Simulation summary

- Sc5WRu6 (Cmmm), interstitial He: DFT (r2SCAN) binding energy of a single interstitial He atom -3.22 eV, relaxation volume of one He interstitial 7.2 Å³, change in the cell's net magnetic moment due to a single helium interstitial 0.00 μ_B